First-principles data

At the DFT (r2SCAN) level, Fe2Ga [P-62m] shows a unit-cell volume (Z = 3) of 113.0 Å³. At the DFT (LDA) level, HfRhIrSn [F-43m] shows a volume of the conventional unit cell of 263.3 Å³, a number of atoms in the cell of 16 and a volume per atom of 16.46 Å³. At the DFT (r2SCAN) level, Mg2TiO2(BO3) [Pbam] shows a volume of the conventional unit cell of 349.6 Å³ and a number of atoms in the cell of 36. According to DFT-PBEsol, ordered CsZnAs0.5P0.5 [C2/m] has a volume of the conventional unit cell (24 atoms) of 685.3 Å³. According to DFT-PBEsol, SrAg2Sn2 [I4/mmm] has a conventional cell volume (Z = 2) of 248.6 Å³. At the DFT-PBEsol level, RbTlHfF6 [P312] shows a cell volume (9 atoms) of 195.3 Å³. According to BEEF-vdW, RuRh [Pmma] has a volume of the unit cell (4 atoms) of 56.28 Å³. According to SevenNet-l3i5 (machine-learned potential), Ta4Co6RhCu [Cm] has a unit cell volume of 317.1 Å³ and a number of atoms in the cell of 24. At the PET-OMat-S (machine-learned potential) level, Pb6S3SeTe2 [P2/m] shows a unit cell volume of 364.1 Å³, a number of formula units Z of 1 and a volume per atom of 30.34 Å³. At the r²SCAN+rVV10 level, Mg3Te2Se [Cc] shows a cell volume (24 atoms) of 737.3 Å³ and a volume per atom of 30.72 Å³. At the PET-OMAD-S (machine-learned potential) level, K2AgGaCl6 [Fm-3m] shows a unit cell volume (40 atoms) of 995.7 Å³. According to DFT-PBE, In5GaAl2N8 [Pm] has a volume of the conventional unit cell of 222.9 Å³ and a number of formula units Z of 1. At the PET-MAD-S 1.6 (machine-learned potential) level, PdNiInSn [P4mm] shows a unit cell volume (4 atoms) of 70.46 Å³. According to DFT (r2SCAN), Ca4Zn3Ga [R-3m] has a cell volume V (hexagonal axes) of 584.9 Å³ and a number of formula units Z of 3. According to DFT-PBEsol, Hf3ZrRh2 [P4/mmm] has a cell volume V of 110.6 Å³, a number of formula units Z of 1 and a volume per atom of 18.44 Å³. According to HSE06+D3(BJ), VMo2S5Se [P3m1] has a unit-cell volume of 151.2 Å³ and a number of atoms in the cell of 9.